DFT results

We ran GGA-PBEsol on rhombohedral AlTa2C (space group R-3m) and found that its cell volume (hexagonal axes, 12 atoms) is 172.8 Å³.
When orthorhombic TiK2O3 (space group Pna21) is calculated with r²SCAN+rVV10, the unit cell volume is 425.3 Å³ and the number of formula units Z is 4.